First-principles data

LDA gives rock-salt hafnium carbide in Fm-3m, no. 225 a unit cell volume of 95.77 Å³ and a number of formula units Z of 4.